[PBEsol] AuCuIn2Te4 (I-42m), on the lattice of AgCuIn2Te4: lowest zone-centre optic mode frequency (negative when imaginary) = 31.62 cm⁻¹
[r2SCAN+SOC] PtSe2F (P-1): spin splitting of the valence band = 0.00 meV, linear-in-k valence-band spin-splitting parameter = 0.00 eV Å, spin splitting ΔCB = 0.00 meV, spin-splitting strength α in the conduction band = 0.00 eV Å
[r2SCAN] TbPt4In (F-43m): C_abs/V of a small sphere in water (400–700 nm) = 13 μm²/μm³, C_abs/V of a small sphere in water (700–1350 nm) = 4.6 μm²/μm³
[HISS] Mo4Cu3 (Fmmm) (remark: doubtful: it relaxed to a cell whose proportions differ from the given one's by over 8%): computed energy band gap = 0.00 eV
[r2SCAN+U] Rb2CrF6 (Fm-3m): closest Cr–F contact distance = 1.83 angstrom, closest Rb–F contact distance = 3.02 angstrom
[r2SCAN+rVV10] CdCN2(11-20) [R-3m]/ThSiO4(100) [I4_1/amd] interface: work of separation W_sep = 0.861 J/m^2, shortest interfacial contact distance = 2.14 angstrom, interface dipole barrier = -0.705 eV
[r2SCAN] Sc8CoZn2 (C2/m): ρλ along the worst axis = 96.7 ×10⁻¹⁶ Ω m²
[r2SCAN] La7Ni16 (I-42m): E_f = -0.28 eV atom⁻¹
[HSE06] CsAuSe3 (C2/c): computed direct gap Eg^dir = 2.03 eV, computed band gap with SOC = 1.71 eV, computed smallest direct gap including spin–orbit coupling (SOC) = 1.96 eV
[r2SCAN+rVV10] AmCl3·6H2O (P2/c): formation energy relative to the convex hull = 0.0 meV/atom, E_coh = 3.69 eV atom⁻¹, volumetric mass density = 3.12 g/cm3, formation enthalpy with spin-orbit coupling = -1.343 eV atom⁻¹
[r2SCAN] K2Mo3O10 (C2/c): conduction-band density-of-states effective mass = 17 mₑ, 300 K effective density of conduction-band states NC = 1.8e+21 cm⁻³, energy separation to the next conduction band = 0.00 eV, effective mass of a hole (m*h) = 7.9 mₑ, DOS effective mass m*_DOS (holes) = 8.2 mₑ, valence-band effective DOS at 300 K = 5.9e+20 cm⁻³
[r2SCAN] Ti3TaNb4 (Immm): imaginary part of the interband dielectric function at 3 eV = 16, imaginary part of the interband dielectric function at 5 eV = 14
[r2SCAN] NbCuAuZn (P4mm): stiffness coefficient c11 = 184 GPa, stiffness coefficient c12 = 151 GPa, stiffness coefficient c13 = 140 GPa, stiffness coefficient c33 = 189 GPa, stiffness coefficient c44 = 86.0 GPa, stiffness coefficient c66 = 52.0 GPa
[r2SCAN] Cu3Nb2O8 (P-1), at T = 600 K: median free path of the heat carriers = 4.6 nm, thermal-conductivity-weighted median phonon group velocity = 2.6 km/s, median relaxation time of heat-carrying phonons = 1.7 ps
[r2SCAN] HfZrO4 (I4_1md), (101) surface plane, terminated by 2 O over 2 O and Hf3Zr, from the bulk band edges: surface ionisation energy = 7.56 eV
[PET-MAD-S 1.6 (machine-learned potential)] wurtzite BeO (P6_3mc), biaxially strained by +2% in the (10-10) plane, cell otherwise fixed: energy difference ΔE with respect to the unstrained lattice = 9.097 meV/atom, average in-plane stress (tensile positive) = 10.15 GPa
[r2SCAN] cubic Laves phase LaAl2 (Fd-3m): electronic density of states near the Fermi level (within about 0.2 eV) = 0.582 states/eV per atom, G_Hill = 49.24 GPa, isotropic Young's modulus in the Voigt–Reuss–Hill (VRH) scheme = 119.8 GPa, second-order elastic constant C11 = 147.2 GPa, second-order elastic constant C12 = 32.15 GPa, second-order elastic constant C44 = 44.36 GPa; vs experiment: C11 = 144 GPa
[r2SCAN] Fr2RaP2O6 (R-3m): mean Bader effective charge QB of Fr = 0.89 e, mean Bader effective charge QB of Ra = 1.72 e, mean Bader effective charge QB of P = 3.02 e, mean Bader effective charge QB of O = -1.59 e
[r2SCAN] pyrochlore Nd2Sn2O7: Fröhlich α (electrons) = 1.63, electron polaron binding energy Ep = 102 meV, electron polaron effective mass = 0.47 mₑ, hole Fröhlich coupling constant = 3.56, polaron binding energy for holes = 229 meV, effective mass of the hole polaron = 4.5 mₑ
[r2SCAN] SrIn4 (Cmcm): Sr-site Vzz = 1.16 ×10²¹ V/m², (Vxx − Vyy)/Vzz at the Sr site = 0.10, absolute value of the nuclear quadrupole coupling constant of strontium = 8.54 MHz, highest nuclear quadrupole resonance frequency of strontium = 1.42 MHz
[r2SCAN+rVV10] a-In2O3–Ga2O3–GeO2 (41.7 mol% In2O3, 25 mol% Ga2O3, 33.3 mol% GeO2) (remark: a learned potential made the glass): amorphous limit of thermal conductivity (Cahill–Pohl) at 300 K = 0.92 W m⁻¹ K⁻¹, Cahill-Pohl minimum thermal conductivity at high temperature = 1.0 W m⁻¹ K⁻¹, longitudinal sound velocity = 4.99 km/s, vT = 2.52 km/s
[HSE06] Sr2GaGeN (P2_1/m), H_i defect (remark: further charges may be stable): ε(1+/1-) − Ev = 0.47 eV, Ec − ε(1+/1-) = 0.03 eV
[PET-OMat-S (machine-learned potential)] MgPtPd2 (P4/mmm): volume = 15.6 Å³ per atom
[HSE06] cubic BAs (F-43m), +1.6% uniaxial strain along [110], other dimensions held: computed minimum vertical band gap = 3.965 eV, energy difference ΔE with respect to the unstrained lattice = 3.582 meV/atom, uniaxial stress (+ tensile, − compressive) = 5.297 GPa; vs experiment: unstrained BAs (F-43m): smallest direct gap = 4.12 eV (298 K, ellipsometry)